Q: What does r2SCAN with HSE06 band edges give for a strontium substitutional on germanium in zinc-blende GeSi (remark: further charges may be stable)?
A: The mean energy of the phonons coupled to hole capture by a centre of charge -1 is 25 meV.